First-principles data

| compound | space group | system | method | remark | result | lab value |
|---|---|---|---|---|---|---|
| As2 Hf2 Ru3 | No. 160 | - | r2SCAN+rVV10 | - | mean atomic volume 16.3 Å^3/atom | - |
| BeZnS2 | P3m1 | +1.5% biaxial strain in the (0001) plane | GGA-PBEsol | - | aggregate shear-wave velocity V_S 3.576 km/s; θ_D from elastic constants 460.4 K | - |
| palladium(II) oxide chloride (Pd2OCl2) | No. 141 | (110) face | r²SCAN | - | specific surface energy 0.53 J/m² | - |
| rock-salt TaC | Fm-3m | - | GGA-PBEsol | - | highest zone-center phonon frequency of the computed cell 626.1 cm-1 | - |
| sodium monoxide (Na2O) | No. 225 | ε_[111] = +2.4%, uniaxial | GGA-PBE | - | lowest ω_opt(Γ) (< 0 if imaginary) 228.4 cm-1; relative permittivity ε_r (electronic contribution, averaged over directions) 3.268; static refractive index n(0) averaged over directions 1.808 | - |
| Bi3 I2 K1 O4 | No. 38 | - | r2SCAN with spin-orbit coupling | - | valley splitting at the valence band maximum (r2SCAN) 5 meV | - |
| Te2 Zr3 | No. 139 | - | GGA-PBEsol | - | electron-phonon-coupling-weighted log-average phonon energy 12.1 meV; product λ⟨ω²⟩ of EPC constant and mean square phonon frequency 62 meV² | - |
| Zr2InC MAX phase | P63/mmc | N substituting for C, 1 in 8 | GGA-PBEsol | - | energy of substitution -2.07 eV | - |
| hcp elemental magnesium | - | - | GGA-PBEsol | - | room-temperature resistivity 3.7 μΩ cm | resistivity = 4.45 μΩ cm (hcp, polycrystal, 293 K) |
| Na4 Se1 Tl1 | No. 63 | wavelength: 633, thickness: 10 | PBE, from the optical spectrum | - | plasma frequency of the conduction electrons 2.74 eV | - |
| Br3 Cu1 Zn1 | No. 21 | - | r2SCAN+rVV10 | - | theoretical density 4.79 g/cc; E_compound − E_competing phases 19 meV atom⁻¹; cohesive energy of the solid 2.78 eV per atom | - |
| Be1 Br1 Sc1 | No. 164 | - | r2SCAN+rVV10 | - | E_compound − E_competing phases 29 meV atom⁻¹; DOS at E_F 0.57 per eV per atom | - |
| Cs2 N4 Ni1 O12 | No. 2 | - | r2SCAN+U | the magnetic order is undecided | largest atomic magnetic moment 1.68 μ_B; saturation magnetic polarisation J_s 0.08 T; magnetic energy difference ΔE = E_other − E_FM (lowest-energy other order) 0.0 meV per magnetic atom | - |
| Ge2 Li1 Ni4 Zn1 | No. 166 | - | r²SCAN | - | theoretical density 8.16 g/cc; cohesive energy of the solid 3.95 eV per atom; DOS at E_F 0.48 per eV per atom | - |
| Br2 Ga2 O5 Ra3 | No. 139 | - | r2SCAN+rVV10 | - | mean atomic volume 19.0 Å^3/atom | - |
| rhombohedral yttrium oxide fluoride | No. 166 | - | r²SCAN | - | theoretical density 5.23 g/cc; E_compound − E_competing phases -28 meV atom⁻¹; cohesive energy of the solid 6.82 eV per atom | density = 5.23 g/cm³ (rhombohedral, powder, X-ray density, X-ray diffraction) |
| K1 S3 Ta1 | No. 33 | - | r2SCAN+rVV10 | - | calculated energy band gap 0.34 eV | - |
| Mo1 Ru1 Ta1 W1 | No. 216 | - | DFT-LDA | - | density of states N(E) averaged over approximately E_F ± 0.2 eV 0.777 states/eV per atom; Fermi-surface average of v_F 3.974 10⁵ m/s | - |
| cadmium metaarsenate (CdAs2O6) | No. 162 | at a pressure of 6 GPa | GGA-PBEsol | - | (V − V_0)/V_0 -4.026 % | - |
| Co1 Nb1 P2 | No. 62 | - | r²SCAN | - | net transport spin polarization along the majority-spin direction 0.0 %; lowest plasma frequency ω_p along any direction 2.24 eV; maximum directional plasma frequency ω_p,max 3.70 eV; ρλ product 18.1 10⁻¹⁶ Ω m²; best-axis ρλ product 12.8 10⁻¹⁶ Ω m²; ρλ along the worst axis 32.1 10⁻¹⁶ Ω m² | - |
| B3 Ir6 Pt1 | No. 187 | - | GGA-PBEsol | - | theoretical density 19.07 g/cc; DOS at E_F 0.67 per eV per atom | - |
| Co1 F2 O2 Te1 | No. 109 | - | r²SCAN | - | largest atomic magnetic moment 2.58 μ_B; saturation magnetic polarisation J_s 0.00 T; magnetic energy difference ΔE = E_other − E_FM (lowest-energy other order) -21 meV per magnetic atom | - |
| Mg1 O2 Zn1 | No. 8 | manganese on the zinc site (site 2 of 3), 1 out of 6 | GGA-PBEsol | - | total spin magnetic moment of the cell 5 μ_B; highest spin magnetic moment among all atomic sites 3.819 μ_B | - |
| Al1 Cs3 H4 I2 | No. 5 | - | HSE | - | calculated energy band gap 5.07 eV | - |